{"compound": "monoclinic Li₂Ni₃RuO₈", "space_group": "C2/m", "method": "r2SCAN+U", "unit cell volume [Å³]": 277.5, "number of formula units Z": 2, "volume per atom [Å³]": 9.910}
{"compound": "rhombohedral CdSnO₃ (cadmium metastannate)", "space_group": "R3c", "method": "DFT-r2SCAN", "conventional cell volume (hexagonal axes) [Å³]": 371.7, "number of atoms in the cell": 30, "volume per atom [Å³]": 12.39}
{"compound": "orthorhombic Ag₅CuSb₂", "space_group": "Pmm2", "method": "PET-MAD-S 1.6 (machine-learned potential)", "unit cell volume (Z = 1) [Å³]": 149.7}
{"compound": "monoclinic Y₂AlN", "space_group": "C2/m", "method": "DFT-PBEsol", "unit-cell volume (Z = 2) [Å³]": 156.7}
{"compound": "tetragonal B₄P₂AsSb", "space_group": "P4̄m2", "method": "DFT-r2SCAN", "unit cell volume (Z = 1) [Å³]": 109.0, "volume per atom [Å³]": 13.62}
{"compound": "trigonal Mg₂PbHgTe₄", "space_group": "P3m1", "method": "SevenNet-0+D3(BJ) (machine-learned potential)", "unit-cell volume [Å³]": 291.4, "number of formula units Z": 1}
{"compound": "orthorhombic Ta₂Nb₃Hg", "space_group": "Cmmm", "method": "DFT-r2SCAN", "cell volume (12 atoms) [Å³]": 218.8, "volume per atom [Å³]": 18.24}
{"compound": "orthorhombic BSb (boron antimonide)", "space_group": "Fmm2", "method": "DFT (LDA)", "conventional cell volume [Å³]": 176.7, "number of atoms in the cell": 8}
{"compound": "rhombohedral SrLi₂Au₂Al₂", "space_group": "R3̄m", "method": "PET-OMat-S (machine-learned potential)", "unit cell volume (hexagonal axes, Z = 3) [Å³]": 445.5}
{"compound": "orthorhombic BaHg₂Sb₂", "space_group": "Pnma", "method": "DFT-r2SCAN", "unit cell volume (Z = 4) [Å³]": 635.2}
{"compound": "B2 cobalt monoaluminide", "method": "DFT-PBEsol", "cell volume (2 atoms) [Å³]": 22.48}
{"compound": "LaCoNb2O7Br", "space_group": "P4/mmm", "method": "PET-OMat-S (machine-learned potential)", "unit cell volume [Å³]": 185.9, "number of atoms in the cell": 12}
{"compound": "trigonal RhPt₂Ga₂", "space_group": "P3̄m1", "method": "SevenNet-l3i5 (machine-learned potential)", "unit-cell volume (Z = 1) [Å³]": 80.42}
{"compound": "Na5TlO4", "space_group": "Pbca", "method": "DFT-r2SCAN", "volume of the unit cell (80 atoms) [Å³]": 1234}
{"compound": "orthorhombic Fe₂IrBe", "space_group": "Imma", "method": "revTPSS", "volume of the conventional unit cell [Å³]": 179.5, "number of atoms in the cell": 16}
{"compound": "tetragonal SnHfO₄", "space_group": "P4̄2₁m", "method": "DFT-r2SCAN", "conventional cell volume [Å³]": 147.6, "number of atoms in the cell": 12, "volume per atom [Å³]": 12.30}
{"compound": "orthorhombic SnWO₅", "space_group": "Amm2", "method": "SevenNet-0 (machine-learned potential)", "unit-cell volume (14 atoms) [Å³]": 204.7}
{"compound": "monoclinic Cs₃CoS₃", "space_group": "C2/m", "method": "DFT-PBEsol", "cell volume (Z = 4) [Å³]": 899.1, "volume per atom [Å³]": 32.11}
{"compound": "rhombohedral Hf₂C", "space_group": "R3̄m", "method": "PET-OMAD-S (machine-learned potential)", "unit cell volume (hexagonal axes) [Å³]": 145.7, "number of atoms in the cell": 9, "volume per atom [Å³]": 16.19}
{"compound": "rhombohedral LuKO₂", "space_group": "R3̄m", "method": "DFT-HSE06", "cell volume (hexagonal axes) [Å³]": 215.8, "number of formula units Z": 3}
{"compound": "Y2IrAgC", "space_group": "P4/mmm", "method": "r2SCAN+SOC", "cell volume V [Å³]": 96.78, "number of formula units Z": 1}
{"compound": "triclinic BaCuO₄", "space_group": "P1̄", "method": "DFT-PBEsol", "volume of the conventional unit cell [Å³]": 169.6, "number of formula units Z": 2}
{"compound": "monoclinic TiNbRu₂", "space_group": "C2/m", "method": "DFT-r2SCAN", "unit cell volume [Å³]": 120.9, "number of atoms in the cell": 8}
{"compound": "orthorhombic LiCaMg₃Ge₃", "space_group": "Pmm2", "method": "DFT-r2SCAN", "cell volume [Å³]": 170.2, "number of atoms in the cell": 8, "volume per atom [Å³]": 21.28}